DFT results

Ga3AlP3N (space group No. 38) by GFN1-xTB (tight binding) => unit cell volume 318.6 Å³, number of formula units Z 2, volume per atom 19.92 Å³
LiAl3 (space group P63/mmc) by r²SCAN => unit cell volume 128.1 Å³, number of formula units Z 2
tricopper silicide (space group No. 194) by GGA-PBEsol => unit cell volume (Z = 2) 92.38 Å³
Sn5Se4Te (space group No. 139) by GGA-PBEsol => unit cell volume 546.2 Å³, number of formula units Z 2
SnSi3O8 (space group P3) by r²SCAN => unit cell volume (12 atoms) 209.9 Å³
InGa2AlAs4 (space group No. 115) by GGA-PBEsol => unit cell volume 192.6 Å³, number of formula units Z 1
CuZnSi4O10 (space group No. 130) by r²SCAN+U => unit cell volume 753.3 Å³, number of atoms in the cell 64
vysotskite (palladium monosulfide) (space group No. 84) by HSE => unit cell volume 275.5 Å³, number of atoms in the cell 16, volume per atom 17.22 Å³
SrInN (space group No. 129) by SevenNet-0 (machine-learned potential) => unit cell volume 127.9 Å³, number of formula units Z 2
CdSnZn2Te4 (space group No. 82) by r²SCAN+rVV10 => unit cell volume (16 atoms) 535.0 Å³
Al4Ge (space group No. 87) by MACE-MPA-0 (machine-learned potential) => unit cell volume (Z = 2) 167.8 Å³
Cu2TlAlSe4 (space group No. 121) by HSE => unit cell volume 378.9 Å³, number of atoms in the cell 16
AlSiP (space group No. 160) by GGA-PBEsol => unit cell volume (hexagonal axes) 367.6 Å³, number of formula units Z 6
gallium mononitride by GGA-PBEsol => unit cell volume (4 atoms) 45.49 Å³, volume per atom 11.37 Å³
MgSnO2 (space group Pmmn) by r²SCAN => unit cell volume 116.3 Å³, number of formula units Z 2
Cd2BiPSe6 (space group No. 36) by GGA-PBEsol => unit cell volume (Z = 4) 1083 Å³, volume per atom 27.08 Å³
VNO2F6 (space group No. 65) by optPBE-vdW => unit cell volume 255.1 Å³, number of atoms in the cell 20
La3CuSnSe7 (space group No. 173) by MACE-MPA-0 (machine-learned potential) => unit cell volume 644.1 Å³, number of atoms in the cell 24, volume per atom 26.84 Å³
Rb2LuBr4Cl (space group No. 123) by GGA-PBE => unit cell volume 325.0 Å³, number of atoms in the cell 8
Ti2Mo2C3 (space group No. 12) by r²SCAN => unit cell volume (14 atoms) 158.4 Å³, volume per atom 11.32 Å³
fluorite-type barium difluoride by PET-MAD-S 1.6+D3(BJ) (machine-learned potential) => unit cell volume 235.2 Å³, number of atoms in the cell 12
SnSi3Ge4 (space group Pmm2) by GFN1-xTB (tight binding) => unit cell volume (8 atoms) 192.9 Å³
HfTi3C4 (space group No. 166) by r²SCAN => unit cell volume (hexagonal axes) 257.8 Å³, number of formula units Z 3
LiCuO (space group I4/mmm) by r²SCANh => unit cell volume 268.8 Å³, number of formula units Z 8